{"compound": "La₅SiTe₄", "space_group": "I4/m, tetragonal", "method": "r²SCAN+rVV10", "energy above hull [meV/atom]": 9, "cohesive energy [eV/atom]": 5.29, "states at Fermi level [per eV per atom]": 0.54, "unenhanced Sommerfeld coefficient [mJ/(mol K²)]": 12.8, "density [g/cm³]": 6.17, "formation energy with spin-orbit coupling [eV/atom]": -1.684}
{"compound": "In7GaBi4", "space_group": "C2/m", "method": "r²SCAN+rVV10", "energy above hull [meV/atom]": 103, "cohesive energy [eV/atom]": 2.57, "states at Fermi level [per eV per atom]": 0.42, "unenhanced Sommerfeld coefficient [mJ/(mol K²)]": 11.9, "density [g/cm³]": 7.90, "formation energy with spin-orbit coupling [eV/atom]": 0.082}
{"compound": "Hf₄B₂BiS", "space_group": "P6̄m2, hexagonal", "method": "a learned potential, harmonic, on a structure that the potential relaxed and DFT didn't", "ratio of the lowest phonon gap's upper edge to its lower (1 if there is no gap) by a learned potential": 1.34, "zero-point energy by a learned potential [meV per atom]": 47.6, "vibrational entropy at 298 K by a learned potential [J/(mol K)]": 230.4}
{"compound": "orthorhombic CaF₂", "method": "PBEsol", "lowest optical phonon at the zone centre (negative if imaginary) [cm⁻¹]": 85.89, "mean linear thermal expansion coefficient at 300 K [10⁻⁶/K]": 19.57, "mean Grüneisen parameter at 300 K": 1.567, "heat capacity at constant pressure at 300 K [J/(mol K)]": 67.47, "entropy at 298.15 K [J/(mol K)]": 72.39, "measured": "CaF2 (Fm-3m): heat capacity = 66.3 J/(mol K) (300 K), standard entropy = 68.87 J/(mol K); CaF2 (fluorite, Fm-3m): linear thermal expansion coefficient = 19 10⁻⁶/K (273 to 373 K); CaF2 (phase not stated): Grüneisen parameter = 1.83 (thermal Grüneisen parameter)"}
{"compound": "Hg₂AsF₆", "space_group": "C2/m, monoclinic", "method": "r²SCAN+rVV10", "energy above hull [meV/atom]": 1, "cohesive energy [eV/atom]": 3.02, "states at Fermi level [per eV per atom]": 0.04, "unenhanced Sommerfeld coefficient [mJ/(mol K²)]": 0.90, "density [g/cm³]": 6.90, "formation energy with spin-orbit coupling [eV/atom]": -1.910}
{"compound": "(110) FeZr₃ surface", "space_group": "P4/mmm, tetragonal", "system": "6.8-Å-thick slab", "method": "PBEsol+DMFT", "electronic heat capacity coefficient γ [mJ/(mol K²)]": 11.060}
{"compound": "ordered Hg₀.₅Zn₀.₅Se", "space_group": "I4̄2d, tetragonal", "method": "r²SCAN+rVV10", "vibrational entropy (50 K) [J/(mol K)]": 18.4, "vibrational entropy (100 K) [J/(mol K)]": 38.6, "vibrational entropy (200 K) [J/(mol K)]": 67.6, "vibrational entropy (298 K) [J/(mol K)]": 86.2, "vibrational entropy (600 K) [J/(mol K)]": 120.4, "vibrational entropy (1000 K) [J/(mol K)]": 145.8}
{"compound": "Li2AmN2", "space_group": "P-3m1", "method": "r2SCAN", "energy above hull [meV/atom]": 0.0, "cohesive energy [eV/atom]": 3.89, "states at Fermi level [per eV per atom]": 0.18, "unenhanced Sommerfeld coefficient [mJ/(mol K²)]": 2.15, "density [g/cm³]": 8.22, "formation energy with spin-orbit coupling [eV/atom]": -0.959}
{"compound": "SnThS", "space_group": "P4/nmm, tetragonal", "method": "r2SCAN", "energy above hull [meV/atom]": 0.0, "cohesive energy [eV/atom]": 5.56, "states at Fermi level [per eV per atom]": 0.34, "unenhanced Sommerfeld coefficient [mJ/(mol K²)]": 2.43, "density [g/cm³]": 8.50, "formation energy with spin-orbit coupling [eV/atom]": -1.503}
{"compound": "EuBa₂PoO₆", "space_group": "C2/m, monoclinic", "method": "r2SCAN", "energy above hull [meV/atom]": 0.0, "cohesive energy [eV/atom]": 4.98, "states at Fermi level [per eV per atom]": 0.19, "unenhanced Sommerfeld coefficient [mJ/(mol K²)]": 4.4, "density [g/cm³]": 7.30, "formation energy with spin-orbit coupling [eV/atom]": -2.363}
{"compound": "Rh₂Ni₆Fe", "space_group": "C2/m, monoclinic", "method": "r2SCAN", "energy above hull [meV/atom]": 21, "cohesive energy [eV/atom]": 4.87, "states at Fermi level [per eV per atom]": 0.86, "unenhanced Sommerfeld coefficient [mJ/(mol K²)]": 18.36, "density [g/cm³]": 9.79}
{"compound": "Sr3Ir4Ga4", "space_group": "I-43m", "method": "r2SCAN", "isochoric heat capacity (50 K) [J/(mol K)]": 111, "isochoric heat capacity (100 K) [J/(mol K)]": 201, "isochoric heat capacity (200 K) [J/(mol K)]": 252, "isochoric heat capacity (298 K) [J/(mol K)]": 264, "isochoric heat capacity (600 K) [J/(mol K)]": 272, "isochoric heat capacity (1000 K) [J/(mol K)]": 274}
{"compound": "Ni₄Co₄AsP₃", "space_group": "I4mm, tetragonal", "method": "PBEsol+DMFT", "electronic heat capacity coefficient γ [mJ/(mol K²)]": 9.59}
{"compound": "TiHfGe", "space_group": "P6̄2m, hexagonal", "method": "PBEsol+DMFT", "electronic heat capacity coefficient γ [mJ/(mol K²)]": 3.750}
{"compound": "Pd₅Al₃ intermetallic", "method": "r2SCAN", "volume change on forming from the elements [%]": -6.60, "heat of formation [kJ/mol]": -665.12, "energy above competing phases [kJ/mol]": 0.24, "Young's modulus [GPa]": 148.300, "bulk modulus [GPa]": 174.3, "shear modulus [GPa]": 54.6}
{"compound": "Ca2Pt3Au4", "space_group": "Fmmm", "method": "r2SCAN", "energy above hull [meV/atom]": 2, "cohesive energy [eV/atom]": 4.54, "states at Fermi level [per eV per atom]": 0.28, "unenhanced Sommerfeld coefficient [mJ/(mol K²)]": 5.94, "density [g/cm³]": 14.15, "formation energy with spin-orbit coupling [eV/atom]": -0.650}
{"compound": "Sr2MgPt4Ga3", "space_group": "P-4m2", "method": "r2SCAN", "energy above hull [meV/atom]": 0.0, "cohesive energy [eV/atom]": 4.58, "states at Fermi level [per eV per atom]": 0.44, "unenhanced Sommerfeld coefficient [mJ/(mol K²)]": 10.3, "density [g/cm³]": 9.95, "formation energy with spin-orbit coupling [eV/atom]": -0.900}
{"compound": "FeCoSi", "system": "(010) film, about 7 Å thick, with Zr for the outermost Co", "method": "PBEsol+DMFT", "electronic heat capacity coefficient γ [mJ/(mol K²)]": 23.973}
{"compound": "ScPtGaSi", "space_group": "C2/m", "method": "r2SCAN", "energy above hull [meV/atom]": 43, "cohesive energy [eV/atom]": 5.23, "states at Fermi level [per eV per atom]": 0.29, "unenhanced Sommerfeld coefficient [mJ/(mol K²)]": 2.72, "density [g/cm³]": 8.66, "formation energy with spin-orbit coupling [eV/atom]": -0.923}
{"compound": "CoAlB3O7(OH)", "space_group": "Fmm2", "method": "r²SCAN, quasi-harmonic to first order, at constant pressure, with the electrons' part, if any", "heat capacity at constant pressure at 300 K by r2SCAN [J/(mol K)]": 178}
{"compound": "Al₅Co₄Ta", "space_group": "P4/mmm, tetragonal", "method": "r2SCAN", "energy above hull [meV/atom]": 21, "cohesive energy [eV/atom]": 4.97, "states at Fermi level [per eV per atom]": 0.31, "unenhanced Sommerfeld coefficient [mJ/(mol K²)]": 7.3, "density [g/cm³]": 7.40, "formation energy with spin-orbit coupling [eV/atom]": -0.485}
{"compound": "Cu₅O₁₂P₂", "space_group": "P2₁/c, monoclinic", "method": "r2SCAN", "energy above hull [meV/atom]": 111, "cohesive energy [eV/atom]": 4.37, "states at Fermi level [per eV per atom]": 0.13, "unenhanced Sommerfeld coefficient [mJ/(mol K²)]": 5.9, "density [g/cm³]": 4.68}
{"compound": "ZnIrY", "space_group": "Pnma, orthorhombic", "method": "r2SCAN", "energy above hull [meV/atom]": 0.0, "cohesive energy [eV/atom]": 4.99, "states at Fermi level [per eV per atom]": 0.47, "unenhanced Sommerfeld coefficient [mJ/(mol K²)]": 3.30, "density [g/cm³]": 10.19, "formation energy with spin-orbit coupling [eV/atom]": -0.728}
{"compound": "In₄Mg₅", "space_group": "I4/mmm, tetragonal", "method": "r2SCAN", "energy above hull [meV/atom]": 38, "cohesive energy [eV/atom]": 2.11, "states at Fermi level [per eV per atom]": 0.39, "unenhanced Sommerfeld coefficient [mJ/(mol K²)]": 8.28, "density [g/cm³]": 4.68}
{"compound": "Ni₆Nd₃Si₂", "space_group": "Im3̄m, cubic", "method": "r2SCAN", "energy above hull [meV/atom]": 33, "states at Fermi level [per eV per atom]": 0.38, "unenhanced Sommerfeld coefficient [mJ/(mol K²)]": 9.9, "density [g/cm³]": 7.95}
{"compound": "Li4CuPu3Se8", "space_group": "C2/m", "method": "r2SCAN", "energy above hull [meV/atom]": 49, "cohesive energy [eV/atom]": 3.94, "states at Fermi level [per eV per atom]": 0.47, "unenhanced Sommerfeld coefficient [mJ/(mol K²)]": 17.6, "density [g/cm³]": 6.57, "formation energy with spin-orbit coupling [eV/atom]": -1.430}
{"compound": "Ir₄RuTi₅", "space_group": "P4/mmm, tetragonal", "method": "r2SCAN", "energy above hull [meV/atom]": 76, "cohesive energy [eV/atom]": 6.68, "states at Fermi level [per eV per atom]": 0.91, "unenhanced Sommerfeld coefficient [mJ/(mol K²)]": 21.5, "density [g/cm³]": 12.42, "formation energy with spin-orbit coupling [eV/atom]": -0.855}
{"compound": "TiF₄", "space_group": "C2/c, monoclinic", "method": "r²SCAN+rVV10", "vibrational entropy (50 K) [J/(mol K)]": 12.5, "vibrational entropy (100 K) [J/(mol K)]": 37.0, "vibrational entropy (200 K) [J/(mol K)]": 83.0, "vibrational entropy (298 K) [J/(mol K)]": 119.0, "vibrational entropy (600 K) [J/(mol K)]": 195.0, "vibrational entropy (1000 K) [J/(mol K)]": 256.0, "measured": "TiF4 (amorphous): standard entropy = 133.97 J/(mol K) (298 K)"}
{"compound": "SrCaCo4C4", "space_group": "I422", "method": "PBEsol+DMFT", "electronic heat capacity coefficient γ [mJ/(mol K²)]": 20.37}
{"compound": "delafossite GaCuO₂", "system": "element: Cu", "method": "r²SCAN, harmonic", "ratio of the lowest phonon gap's upper edge to its lower (1 if there is no gap) by r2SCAN": 1.11, "zero-point energy by r2SCAN [meV per atom]": 65.2, "vibrational entropy at 298 K by r2SCAN [J/(mol K)]": 81.6, "mean frequency of Cu's vibrations by r2SCAN [cm⁻¹]": 166, "mean force constant of Cu by r2SCAN [N/m]": 169, "root-mean-square displacement of Cu along one axis at 0 K by r2SCAN [Å]": 0.0471, "measured": "standard entropy = 83.3 J/(mol K) (298 K)"}
{"compound": "V6CoRh", "space_group": "Pm-3", "method": "PBEsol+DMFT", "electronic heat capacity coefficient γ [mJ/(mol K²)]": 19.040}
{"compound": "Pt₆Ni₂Co", "space_group": "Fmmm, orthorhombic", "method": "r2SCAN", "energy above hull [meV/atom]": 0.0, "cohesive energy [eV/atom]": 5.48, "states at Fermi level [per eV per atom]": 0.77, "unenhanced Sommerfeld coefficient [mJ/(mol K²)]": 16.38, "density [g/cm³]": 17.83, "formation energy with spin-orbit coupling [eV/atom]": -0.120}